First-principles data

At the HSE06 level, Bi2Pb4S7 [R-3m, rhombohedral] shows a calculated band gap of the monolayer of 1.03 eV.